{"formula": "Ca4Cu3AuGa2", "sg": "Cm", "xc": "r2SCAN+D4+SOC", "unit-cell volume (Z = 2) [Å³]": 416.1, "volume per atom [Å³]": 20.80}
{"formula": "TiAl4C4", "sg": "P-3m1", "xc": "r²SCAN", "unit-cell volume [Å³]": 99.90, "number of formula units Z": 1}
{"formula": "HfZr2NbO8", "sg": "Cm", "xc": "SevenNet-0 (machine-learned potential)", "unit-cell volume (Z = 2) [Å³]": 346.6, "volume per atom [Å³]": 14.44}
{"formula": "C40 titanium disilicide", "xc": "r²SCAN", "unit-cell volume (9 atoms) [Å³]": 125.8}
{"formula": "TlSrPS4", "sg": "Pnma", "xc": "r²SCAN", "unit-cell volume [Å³]": 732.5, "number of atoms in the cell": 28, "volume per atom [Å³]": 26.16}
{"formula": "cubic perovskite BiAlO3", "sg": "Pm-3m", "xc": "GGA-PBEsol", "unit-cell volume [Å³]": 52.90, "number of atoms in the cell": 5}
{"formula": "Ba2Si (dibarium silicide)", "sg": "Pnma", "xc": "SevenNet-0+D3(BJ) (machine-learned potential)", "remark": "doubtful: it relaxed to a cell whose proportions differ from the given one's by over 8%", "unit-cell volume [Å³]": 450.1, "number of formula units Z": 4}
{"formula": "IrCu7", "sg": "Fm-3m", "xc": "r²SCAN", "unit-cell volume (Z = 4) [Å³]": 381.1}
{"formula": "wurtzite cadmium(II) telluride", "xc": "Stillinger-Weber (force field)", "unit-cell volume [Å³]": 137.7, "number of atoms in the cell": 4}
{"formula": "KLiTe", "sg": "Pnma", "xc": "CAM-B3LYP", "unit-cell volume (12 atoms) [Å³]": 353.4}
{"formula": "La2SbO5", "sg": "P-1", "xc": "r2SCAN+rVV10", "unit-cell volume (Z = 4) [Å³]": 463.0, "volume per atom [Å³]": 14.47}
{"formula": "BaSrLa4Zn2O10", "sg": "I422", "xc": "SevenNet-l3i5+D3(BJ) (machine-learned potential)", "unit-cell volume (36 atoms) [Å³]": 541.1}
{"formula": "Pd2BC2", "sg": "I4/mmm", "xc": "SevenNet-l3i5 (machine-learned potential)", "unit-cell volume [Å³]": 109.7, "number of formula units Z": 2}
{"formula": "YTaB4", "sg": "Cmmm", "xc": "r²SCAN", "unit-cell volume [Å³]": 262.8, "number of atoms in the cell": 24, "volume per atom [Å³]": 10.95}
{"formula": "Cu2TiS3", "sg": "C2/m", "xc": "GGA-PBEsol", "unit-cell volume [Å³]": 394.2, "number of atoms in the cell": 24, "volume per atom [Å³]": 16.42}
{"formula": "TiW3", "sg": "P4/mmm", "xc": "r2SCAN+rVV10", "unit-cell volume [Å³]": 63.22, "number of formula units Z": 1}